Sc3SbO6 (No. 148) by r2SCAN => magnetization M 0.00 Bohr magnetons per atom
F as an interstitial at the interface of NiSi0.5Ge0.5(010) on Si0.5Ge0.5(001), 1.62×10¹⁴ per cm² by r2SCAN (remark: another sort of site lies lower; a nearly equal site gives another shift; the Fermi level reaches a band edge; a lone dopant may differ; an idealized interface; this method failed its lab check) => electron SBH 0.59 eV, hole barrier height 0.01 eV
Te4O9 (No. 148), oxygen-site vacancy (V(O)), 18f site at (0.02, 0.17, 0.26), in equilibrium with the host's decomposition products by r2SCAN+rVV10 with HSE06 band edges (remark: further charges may be stable) => energy of defect formation with the Fermi level at the gap centre 1.32 eV
TiTaN2 (P4/mmm), neutral N vacancy, site 1b at 0 0 0.5, N-rich by r2SCAN (remark: Another defect let the crystal relax to a form that is 3 meV per atom lower, so the crystal may be unstable, though in a metal so small a gain may come from the sampling of k-points) => E_f (unrelaxed) 2.00 eV, net magnetic moment change Δμ 0.0 μ_B